Simulation summary

clinopyroxene CaCoSi2O6
functional: r2SCAN+U
K_0: 119 GPa

SrCu6Al (Immm)
functional: r²SCAN
K_0: 70 GPa

Zn2(OH)3Cl (Pnma)
functional: r2SCAN+rVV10
K_0: 64 GPa

VAsO4 (I41md)
functional: r2SCAN+U
K_0: 223 GPa

La6In3PSe2 (C2/m)
functional: r²SCAN
K_0: 55 GPa

ZrTa5C6 (C2/m)
functional: r²SCAN
K_0: 321 GPa

LiY2I3 (I4/mmm)
functional: r²SCAN
K_0: 21 GPa

NaSi2N3 (Cmc21)
functional: r2SCAN+rVV10
K_0: 202 GPa